First-principles data

CaTiAs2O8 (C2/m) by HSE06+BSE => Eb (lowest direct exciton) 0.867 eV, reflectance at 589 nm 11.34 %, real part of the complex refractive index at 589 nm 2.016